Simulation summary

orthorhombic Zr2GeSiO8 (Cmm2)
functional: MACE-MPA-0 (machine-learned potential)
cell volume V: 262.9 Å³
number of formula units Z: 2

cubic Hf4C3N (Pm-3m)
functional: LDA
cell volume V (Z = 1): 94.24 Å³
volume per atom: 11.78 Å³

Y3IrZn2Al3 (P-62m)
functional: PET-OMat-S (machine-learned potential)
conventional cell volume (9 atoms): 181.2 Å³

Chevrel phase Mo6CaSe8
functional: r²SCAN+rVV10
cell volume (hexagonal axes): 931.5 Å³
number of atoms in the cell: 45

CON2S2 (C2/c)
functional: HSE06+D3
cell volume V: 396.7 Å³
number of atoms in the cell: 24

monoclinic NbLiSe3 (C2/c)
functional: r²SCAN
volume of the conventional unit cell: 444.2 Å³
number of formula units Z: 4
volume per atom: 22.21 Å³

orthorhombic NbLaO (Pmmn)
functional: r²SCAN
unit cell volume (Z = 26): 1369 Å³

trigonal ordered Hg0.5Zn0.5Te (P3m1)
functional: PBE
cell volume V (4 atoms): 132.4 Å³

orthorhombic PtNiNb (Pma2)
functional: MACE-MPA-0 (machine-learned potential)
unit cell volume (12 atoms): 177.9 Å³

rhombohedral UKF6 (R-3)
functional: PBEsol
cell volume (hexagonal axes): 393.6 Å³
number of atoms in the cell: 24

orthorhombic ScSbO3 (Pnma)
functional: r²SCAN
cell volume (20 atoms): 256.8 Å³

Zr2AlC (R3m)
functional: OFR2
cell volume V (hexagonal axes, 12 atoms): 205.8 Å³

melilite-type Nd2Be2SiO7
functional: PBEsol
conventional cell volume: 266.2 Å³
number of formula units Z: 2

hexagonal niobium monosulfide (P-6m2)
functional: r²SCAN
unit cell volume (Z = 1): 31.26 Å³
volume per atom: 15.63 Å³

indium(III) nitride
functional: LDA
cell volume V: 60.09 Å³
number of formula units Z: 2

trigonal Pt2SnS2Se4 (P3m1)
functional: r²SCAN+D3(BJ)
volume of the conventional unit cell: 196.4 Å³
number of formula units Z: 1
volume per atom: 21.82 Å³

trigonal ordered Hf0.5Zr1.5In (P-3m1)
functional: HSE06
unit cell volume: 132.9 Å³
number of atoms in the cell: 6

TlCu3O2 (P2)
functional: r²SCAN+rVV10+SOC
unit cell volume (12 atoms): 187.6 Å³
volume per atom: 15.63 Å³

NaAu3ZrTe4 (P-43m)
functional: r²SCAN
conventional cell volume: 280.8 Å³
number of formula units Z: 1
volume per atom: 31.20 Å³

chalcopyrite cadmium germanium phosphide
functional: r²SCAN
unit cell volume (Z = 4): 359.5 Å³
volume per atom: 22.47 Å³

monoclinic ZrHfS3Se (Pm)
functional: r²SCAN+D3(BJ)
unit cell volume: 140.0 Å³
number of formula units Z: 1

tetragonal ordered AgGa0.5Al0.5O2 (I-4)
functional: PBEsol+U
unit cell volume (16 atoms): 207.2 Å³
volume per atom: 12.95 Å³

tetragonal TiHf4C5 (I4/m)
functional: PBEsol
conventional cell volume: 236.0 Å³
number of formula units Z: 2

orthorhombic HgMgHF3 (Cmcm)
functional: optB88-vdW
volume of the unit cell: 314.0 Å³
number of atoms in the cell: 24

Cr2B (I4/mcm)
functional: PBEsol
volume of the unit cell (12 atoms): 109.4 Å³

orthorhombic PdHf3N (Cmcm)
functional: r²SCAN
volume of the conventional unit cell: 327.4 Å³
number of formula units Z: 4

rhombohedral Cu3SrBa2As3 (R32)
functional: PBEsol
cell volume (hexagonal axes, Z = 3): 630.9 Å³
volume per atom: 23.37 Å³

cubic Li4PdY (F-43m)
functional: r²SCAN
unit-cell volume: 416.6 Å³
number of formula units Z: 4
volume per atom: 17.36 Å³

rhombohedral OsV3Hf2 (R-3m)
functional: WC
cell volume (hexagonal axes, Z = 3): 285.4 Å³

orthorhombic Zn4S3Se (Amm2)
functional: r²SCAN
unit-cell volume: 325.3 Å³
number of formula units Z: 2
volume per atom: 20.33 Å³

monoclinic TaBiPb2O6 (C2/m)
functional: PBEsol
unit-cell volume: 297.4 Å³
number of atoms in the cell: 20
volume per atom: 14.87 Å³

hexagonal Al5Mg4 (P6_3/mmc)
functional: r²SCAN
cell volume V (18 atoms): 374.8 Å³